First-principles data

La2PtCuN (space group P4/mmm) by DFT (r2SCAN) -> lowest optical-branch frequency at the BZ center (negative for an imaginary mode) 31.13 1/cm
TiS (space group P63/mmc), +3% shear strain between [11-20] and [1-100] by hybrid DFT (HSE06) -> lowest optical-branch frequency at the BZ center (negative for an imaginary mode) 254.3 1/cm
tetragonal Ta₃Tl (space group P4/mmm), at 4.5 gigapascals by DFT (r2SCAN) -> lowest optical-branch frequency at the BZ center (negative for an imaginary mode) 113.3 1/cm
Sr2RuAgZn6 (space group C2/m) by DFT (PBEsol) -> lowest optical-branch frequency at the BZ center (negative for an imaginary mode) 23.46 1/cm
tau-MnAl (space group P4/mmm), ε_[100] = -0.5%, uniaxial by hybrid DFT (HSE06) (remark: doubtful) -> lowest optical-branch frequency at the BZ center (negative for an imaginary mode) 251.2 1/cm
monoclinic Hg₄SSe₂Te (space group P2/m) by DFT (r2SCAN) -> lowest optical-branch frequency at the BZ center (negative for an imaginary mode) -102.4 1/cm
tetragonal CaPd₃B (space group P4mm), strained +3% in shear between [001] and [110] by DFT (r2SCAN) -> lowest optical-branch frequency at the BZ center (negative for an imaginary mode) 109.8 1/cm
monoclinic Sc₆As₂PSb₃ (space group C2/m) by DFT (PBEsol) -> lowest optical-branch frequency at the BZ center (negative for an imaginary mode) 85.79 1/cm
tetragonal Mg₂STe (space group I4̄2d) by DFT (PBEsol) -> lowest optical-branch frequency at the BZ center (negative for an imaginary mode) 63.40 1/cm, directionally averaged lattice thermal conductivity κ_L at 300 K 6.388 W m⁻¹ K⁻¹, κ_lat ⊥ c at 300 K 6.476 W m⁻¹ K⁻¹, lattice thermal conductivity κ_L along c at 300 K 6.213 W m⁻¹ K⁻¹, isotopically pure lattice thermal conductivity κ_pure at 300 K, averaged over x, y and z 6.593 W m⁻¹ K⁻¹
rhombohedral Mn₃ZnS₂Te₂ (space group R3m) by PET-OMat-S (machine-learned potential) (remark: not the ground state) -> lowest optical-branch frequency at the BZ center (negative for an imaginary mode) 16.11 1/cm
trigonal Ca₂SCl₂ (space group P3̄m1) by rev-vdW-DF2 -> lowest optical-branch frequency at the BZ center (negative for an imaginary mode) 93.18 1/cm, κ_lat ⊥ c at 300 K 7.226 W m⁻¹ K⁻¹
Al4N3P (space group Amm2) by PET-OMat-S (machine-learned potential) -> lowest optical-branch frequency at the BZ center (negative for an imaginary mode) 165.8 1/cm